Computed values

Task: estimate the DFT (PBE) result for C3Ge3Si4 (Imm2).
Answer: volume of the conventional unit cell 306.6 Å³, number of atoms in the cell 20 and volume per atom 15.33 Å³

Task: estimate the r2SCAN meta-GGA result for Pd7S4 (P21212).
Answer: unit cell volume 354.9 Å³ and number of formula units Z 2

Task: estimate the DFT-LDA result for Y3InO (Pm-3m).
Answer: unit cell volume 101.9 Å³ and number of atoms in the cell 5

Q: What does PW91 give for scheelite-type LuVO4 (I41/a)?
A: The unit cell volume is 279.5 Å³ and the number of formula units Z is 4.